Q: What does DFT (r2SCAN) give for tetragonal HfNbGa6 (P4/mmm)?
A: The mean Bader atomic volume of hafnium is 14.6 Å^3, the mean Bader atomic volume of niobium is 16.0 Å^3 and the mean Bader atomic volume of gallium is 16.5 Å^3.